DFT results

* RbLuMgSe₃ (Cmcm, orthorhombic): r²SCAN+rVV10 energy above hull (E_hull) 38 meV/atom, cohesive energy of the solid 4.32 eV atom⁻¹, theoretical density 5.08 g/cm³
* BiS2 (C2/m): r²SCAN+rVV10 energy above hull (E_hull) 11 meV/atom, cohesive energy of the solid 3.27 eV atom⁻¹, theoretical density 6.29 g/cm³, DFT+SOC formation energy -0.268 eV atom⁻¹
* Na₂CdTiO₄ (I4̄, tetragonal): DFT-r2SCAN energy above hull (E_hull) 54 meV/atom, cohesive energy of the solid 4.67 eV atom⁻¹, theoretical density 3.75 g/cm³
* RbAgZn₂Cl₆ (C2/c, monoclinic): r²SCAN+rVV10 energy above hull (E_hull) 42 meV/atom, cohesive energy of the solid 2.95 eV atom⁻¹, theoretical density 3.19 g/cm³
* KSr₂NpO₅ (Immm, orthorhombic): r²SCAN+U energy above hull (E_hull) 55 meV/atom, theoretical density 5.52 g/cm³
* Rb₂Ga₂Sb₂O₇ (P3̄m1, trigonal): DFT-r2SCAN energy above hull (E_hull) 0.0 meV/atom, cohesive energy of the solid 4.32 eV atom⁻¹, theoretical density 4.46 g/cm³, DFT+SOC formation energy -1.846 eV atom⁻¹
* sodalite-type zinc oxide: DFT-r2SCAN energy above hull (E_hull) 102 meV/atom, cohesive energy of the solid 3.69 eV atom⁻¹, theoretical density 4.67 g/cm³ [observed: ZnO (P63mc): cohesive energy = 174 kcal/mol (four-coordinate structure); ZnO (hexagonal, P63mc): density = 5.66 g/cm³]
* Ag₂Bi₂PdO₆ (C2/m, monoclinic): DFT-r2SCAN energy above hull (E_hull) 140 meV/atom, cohesive energy of the solid 3.51 eV atom⁻¹, theoretical density 7.25 g/cm³, DFT+SOC formation energy -0.568 eV atom⁻¹
* Cs₅SbO₄F₂ (Amm2, orthorhombic): r²SCAN+rVV10 energy above hull (E_hull) 30 meV/atom, cohesive energy of the solid 3.78 eV atom⁻¹, theoretical density 4.75 g/cm³, DFT+SOC formation energy -2.120 eV atom⁻¹
* Ba₂Bi₂O₂Te₃ (C2/m, monoclinic): r²SCAN+rVV10 energy above hull (E_hull) 0.0 meV/atom, cohesive energy of the solid 4.11 eV atom⁻¹, theoretical density 6.82 g/cm³, DFT+SOC formation energy -1.518 eV atom⁻¹
* SnSb₂Se₅ (P1, triclinic): r²SCAN+rVV10 energy above hull (E_hull) 107 meV/atom, cohesive energy of the solid 3.06 eV atom⁻¹, theoretical density 4.73 g/cm³, DFT+SOC formation energy -0.235 eV atom⁻¹
* C₁₂H₁₃NO₅ (P2₁, monoclinic): r²SCAN+rVV10 energy above hull (E_hull) 259 meV/atom, cohesive energy of the solid 4.88 eV atom⁻¹, theoretical density 1.52 g/cm³
* In4I3Cl (Cmmm): r²SCAN+rVV10 energy above hull (E_hull) 82 meV/atom, cohesive energy of the solid 2.59 eV atom⁻¹, theoretical density 4.74 g/cm³, DFT+SOC formation energy -0.547 eV atom⁻¹
* Na3Tl3CrO8 (R-3m): DFT-r2SCAN energy above hull (E_hull) 137 meV/atom, cohesive energy of the solid 3.73 eV atom⁻¹, theoretical density 7.05 g/cm³, DFT+SOC formation energy -1.332 eV atom⁻¹
* RbNbBr₃Cl₃ (R3m, rhombohedral): r²SCAN+rVV10 energy above hull (E_hull) 33 meV/atom, cohesive energy of the solid 3.52 eV atom⁻¹, theoretical density 3.30 g/cm³
* CsLiThS₃ (Cmcm, orthorhombic): r²SCAN+rVV10 energy above hull (E_hull) 0.0 meV/atom, cohesive energy of the solid 4.97 eV atom⁻¹, theoretical density 4.60 g/cm³, DFT+SOC formation energy -1.975 eV atom⁻¹
* Rb₃LaSc₂Se₆ (C2/m, monoclinic): r²SCAN+rVV10 energy above hull (E_hull) 23 meV/atom, cohesive energy of the solid 4.53 eV atom⁻¹, theoretical density 4.53 g/cm³
* InAlN2 (I-42d): DFT-r2SCAN energy above hull (E_hull) 35 meV/atom, cohesive energy of the solid 4.72 eV atom⁻¹, theoretical density 5.54 g/cm³
* Ca2PaP3 (C2/m): DFT-r2SCAN energy above hull (E_hull) 0.0 meV/atom, cohesive energy of the solid 4.93 eV atom⁻¹, theoretical density 4.62 g/cm³, DFT+SOC formation energy -1.495 eV atom⁻¹
* Ac2CuPdO6 (P21/c): r²SCAN+U energy above hull (E_hull) 0.0 meV/atom, theoretical density 9.26 g/cm³, DFT+SOC formation energy -2.303 eV atom⁻¹
* VOF2 (P2): r²SCAN+U energy above hull (E_hull) 30 meV/atom, theoretical density 3.47 g/cm³ [observed: VOF2 (phase not stated): density = 3.396 g/cm³ (293 K, pycnometry)]
* RbAc₂PaS₆ (R3, rhombohedral): r²SCAN+rVV10 energy above hull (E_hull) 84 meV/atom, cohesive energy of the solid 5.48 eV atom⁻¹, theoretical density 5.07 g/cm³, DFT+SOC formation energy -2.101 eV atom⁻¹
* Cs₃HClF (P2₁/m, monoclinic): r²SCAN+rVV10 energy above hull (E_hull) 58 meV/atom, cohesive energy of the solid 2.94 eV atom⁻¹, theoretical density 3.82 g/cm³
* FrF₂ (I4/mmm, tetragonal): DFT-r2SCAN energy above hull (E_hull) 0.0 meV/atom, theoretical density 5.86 g/cm³, DFT+SOC formation energy -1.996 eV atom⁻¹